DFT results

P63mc CdSe(10-10) on Ibam SiS2(110) / r2SCAN+rVV10 with HSE06 band edges / valence offset (film less substrate): 0.87 eV / conduction offset (film less substrate): -1.55 eV
film of CdSiAs₂(110) on InGaP₂(100) [zincblende (110)] / r2SCAN+rVV10 (remark: not checked against measurements) / valence offset (film less substrate): 0.14 eV / conduction offset (film less substrate): -0.13 eV
film of La₂Hf₂O₇(110) on TiNb₃O₆(10-11) / r2SCAN+rVV10 with HSE06 band edges / valence offset (film less substrate): -3.03 eV / conduction offset (film less substrate): 1.53 eV
film of Sc₂O₃(110) on CsPbF₃(110) / r2SCAN+rVV10 with HSE06 band edges / valence offset (film less substrate): -1.58 eV